Crystal  Space group  Functional  Result
orthorhombic cesium iron oxide Cs3FeO4  #35  r2SCAN+U  conventional cell volume 739.7 Å³; number of atoms in the cell 16
tetragonal potassium lithium copper fluoride K2LiCuF4  #123  r²SCAN  conventional cell volume (8 atoms) 130.9 Å³
tetragonal silver aluminum selenide  #84  HSE06  conventional cell volume (Z = 2) 262.1 Å³
triclinic strontium calcium silver oxide SrCaAg2O4  #2  HSE06  conventional cell volume 116.1 Å³; number of formula units Z 1
orthorhombic BeZr2GeTe  #59  r2SCAN+rVV10  conventional cell volume 197.1 Å³; number of atoms in the cell 10; volume per atom 19.71 Å³
hexagonal barium beryllium silicide BaBeSi  #187  r2SCAN+rVV10  conventional cell volume 71.91 Å³; number of atoms in the cell 3
monoclinic GaAlSSe2  #9  PET-OMAD-S (machine-learned potential)  conventional cell volume 470.6 Å³; number of formula units Z 4
Li5Ni3Ga4  P-3m1  r²SCAN  conventional cell volume 148.9 Å³; number of atoms in the cell 12
Hf2TaNiH4  P4/mmm  r²SCAN  conventional cell volume 80.56 Å³; number of atoms in the cell 8; volume per atom 10.07 Å³
rhombohedral lithium lutetium sulfide LiLuS2  #166  PET-OMat-S (machine-learned potential)  conventional cell volume (hexagonal axes) 233.7 Å³; number of formula units Z 3
tetragonal Cs2IBr  #123  GGA-PBEsol  conventional cell volume 169.7 Å³; number of formula units Z 1; volume per atom 42.43 Å³
TiO2-II  Pbcn  SevenNet-0 (machine-learned potential)  conventional cell volume 126.0 Å³; number of formula units Z 4